According to r2SCAN, Pd3Bi2Se2 in C2/m has an electron occupation of the 4p subshell per selenium atom of 4.4 and a selenium 4p band centre (filled states only, Fermi level at zero) of -3.60 eV.

According to r2SCAN, Al3 Ge1 Ir1 Sn1 Y3 in P-6, #174 has an electron occupation of the 4p subshell per germanium atom of 3.1 and a germanium 4p band centre (filled states only, Fermi level at zero) of -3.02 eV.

At the r2SCAN+rVV10 level, La6RuIr2Br3 in C2/m shows an electron occupation of the 5d subshell per iridium atom of 8.0, an iridium 5d band centre (filled states only, Fermi level at zero) of -2.71 eV, an electron occupation of the 4p subshell per bromine atom of 5.4 and a bromine 4p band centre (filled states only, Fermi level at zero) of -5.50 eV.

At the r2SCAN level, Cu3 Ga1 Ge4 La2 in P-4m2, #115 shows an electron occupation of the 4s subshell per gallium atom of 1.0, a gallium 4s band centre (filled states only, Fermi level at zero) of -7.56 eV, an electron occupation of the 4p subshell per gallium atom of 2.1, a gallium 4p band centre (filled states only, Fermi level at zero) of -4.72 eV, an electron occupation of the 4s subshell per germanium atom of 1.4 and a germanium 4s band centre (filled states only, Fermi level at zero) of -8.94 eV.

At the r2SCAN level, La8 Te1 in P-62m, #189 shows an electron occupation of the 5d subshell per lanthanum atom of 2.3, a lanthanum 5d band centre (filled states only, Fermi level at zero) of -0.91 eV, an electron occupation of the 4f subshell per lanthanum atom of 0.1, a lanthanum 4f band centre (filled states only, Fermi level at zero) of -0.65 eV, an electron occupation of the 5s subshell per tellurium atom of 1.6 and a tellurium 5s band centre (filled states only, Fermi level at zero) of -12.07 eV.

At the r2SCAN level, Fe3 Sn7 in Im-3m, #229 shows an electron occupation of the 3d subshell per iron atom of 6.8, an iron 3d band centre (filled states only, Fermi level at zero) of -2.65 eV, an electron occupation of the 5s subshell per tin atom of 1.5, a tin 5s band centre (filled states only, Fermi level at zero) of -7.27 eV, an electron occupation of the 5p subshell per tin atom of 2.6 and a tin 5p band centre (filled states only, Fermi level at zero) of -3.61 eV.

At the r2SCAN level, Hf1 Mn2 Pd8 in C2/m, #12 shows an electron occupation of the 5d subshell per hafnium atom of 2.7, a hafnium 5d band centre (filled states only, Fermi level at zero) of -3.35 eV, an electron occupation of the 3d subshell per manganese atom of 5.4, a manganese 3d band centre (filled states only, Fermi level at zero) of -3.32 eV, an electron occupation of the 4d subshell per palladium atom of 9.4 and a palladium 4d band centre (filled states only, Fermi level at zero) of -3.00 eV.

At the r2SCAN level, As3 La2 Rh4 Zn1 in P-4m2, #115 shows an electron occupation of the 5d subshell per lanthanum atom of 2.2, a lanthanum 5d band centre (filled states only, Fermi level at zero) of -2.85 eV, an electron occupation of the 4f subshell per lanthanum atom of 0.2, a lanthanum 4f band centre (filled states only, Fermi level at zero) of -2.01 eV, an electron occupation of the 4d subshell per rhodium atom of 8.4 and a rhodium 4d band centre (filled states only, Fermi level at zero) of -2.84 eV.

According to r2SCAN, PdRhGeO6 in P42nm has an electron occupation of the 4d subshell per palladium atom of 7.8, a normalized first moment of the occupied Pd 4d projected density of states about the VBM of -4.56 eV, an electron occupation of the 4d subshell per rhodium atom of 6.9, a normalized first moment of the occupied Rh 4d projected density of states about the VBM of -3.60 eV, an electron occupation of the 4s subshell per germanium atom of 0.6 and a normalized first moment of the occupied Ge 4s projected density of states about the VBM of -8.82 eV.

At the r2SCAN+rVV10 level, BaAuSnTe3 in P21/m shows an electron occupation of the 5p subshell per barium atom of 6.0, a barium 5p band centre (filled states only, Fermi level at zero) of -13.52 eV, an electron occupation of the 5d subshell per gold atom of 9.7, a gold 5d band centre (filled states only, Fermi level at zero) of -4.42 eV, an electron occupation of the 5s subshell per tin atom of 1.8 and a tin 5s band centre (filled states only, Fermi level at zero) of -6.16 eV.

At the r2SCAN level, SrAg4Sn in F-43m shows an electron occupation of the 4d subshell per silver atom of 9.9, a normalized first moment of the occupied Ag 4d projected density of states about the VBM of -4.79 eV, an electron occupation of the 5s subshell per tin atom of 1.7, a normalized first moment of the occupied Sn 5s projected density of states about the VBM of -6.96 eV, an electron occupation of the 5p subshell per tin atom of 3.5 and a normalized first moment of the occupied Sn 5p projected density of states about the VBM of -2.03 eV.

At the r2SCAN+rVV10 level, Bi1 Ca4 I5 in C2/m, #12 shows an electron occupation of the 6s subshell per bismuth atom of 1.8, a normalized first moment of the occupied Bi 6s projected density of states about the VBM of -9.76 eV, an electron occupation of the 6p subshell per bismuth atom of 5.1, a normalized first moment of the occupied Bi 6p projected density of states about the VBM of -1.00 eV, an electron occupation of the 5p subshell per iodine atom of 5.7 and a normalized first moment of the occupied I 5p projected density of states about the VBM of -3.44 eV.

According to r2SCAN+rVV10, Li1 O1 Tl1 in Pmmn, #59 has an electron occupation of the 6s subshell per thallium atom of 1.5, a normalized first moment of the occupied Tl 6s projected density of states about the VBM of -4.13 eV, an electron occupation of the 6p subshell per thallium atom of 1.0, a normalized first moment of the occupied Tl 6p projected density of states about the VBM of -2.68 eV, an electron occupation of the 2p subshell per oxygen atom of 5.2 and a normalized first moment of the occupied O 2p projected density of states about the VBM of -1.83 eV.

According to r2SCAN+rVV10, C16H8F3NS3 in P-1, #2 has an electron occupation of the 2p subshell per carbon atom of 2.6, a normalized first moment of the occupied C 2p projected density of states about the VBM of -5.51 eV, an electron occupation of the 1s subshell per hydrogen atom of 0.7, a normalized first moment of the occupied H 1s projected density of states about the VBM of -6.34 eV, an electron occupation of the 2p subshell per nitrogen atom of 3.5 and a normalized first moment of the occupied N 2p projected density of states about the VBM of -4.17 eV.

According to r2SCAN, NiPdAu in P4/nmm has an electron occupation of the 3d subshell per nickel atom of 8.7, a nickel 3d band centre (filled states only, Fermi level at zero) of -1.98 eV, an electron occupation of the 4d subshell per palladium atom of 9.4, a palladium 4d band centre (filled states only, Fermi level at zero) of -2.67 eV, an electron occupation of the 5d subshell per gold atom of 9.7 and a gold 5d band centre (filled states only, Fermi level at zero) of -4.23 eV.

According to r2SCAN, GdScO3 in Pnma has an electron occupation of the 5d subshell per gadolinium atom of 1.2, a normalized first moment of the occupied Gd 5d projected density of states about the VBM of -2.19 eV, an electron occupation of the 4f subshell per gadolinium atom of 7.1, a normalized first moment of the occupied Gd 4f projected density of states about the VBM of -2.21 eV, an electron occupation of the 3d subshell per scandium atom of 1.2 and a normalized first moment of the occupied Sc 3d projected density of states about the VBM of -2.21 eV.